[r2SCAN+rVV10] monoclinic C16H18O2S in P21, No. 4: ΔE_hull = 170 meV per atom, cohesive energy Ec = 4.83 eV/atom, density ρ = 1.35 g cm⁻³
[r²SCAN] triclinic La35LuMo6O72 in P1, No. 1: ΔEf = -3.44 eV/atom
[r²SCAN] monoclinic NaMnPaN3 in C2/m, No. 12: me*[001] = 1.0 m_e, effective mass of electrons along the crystallographic b axis = 2.0 m_e, electron effective mass perpendicular to the bc plane = 26 m_e
[r²SCAN] K7GaAs2 in Immm, wavelength: 555, thickness: 200: reflectivity difference ΔR between polarisations at λ = 555 nm = 4 points